Computed values

## LaI₃ (P6₃/m, No. 176)
r²SCAN+rVV10 results
magnetic moment: 0.00 μB/formula unit